Calculated properties

Formula	Symmetry	Functional	Result
RbNaSe	P4/nmm	r²SCAN+rVV10	modulus of rigidity 11.4 GPa; Young modulus 29.4 GPa; Poisson's ratio ν 0.29; mass per unit volume 3.42 g/cm³; bulk modulus B 22.9 GPa; universal elastic anisotropy index 0.50
tetragonal LiFePt2	No. 123	DFT (r2SCAN)	modulus of rigidity 56 GPa; Young modulus 146 GPa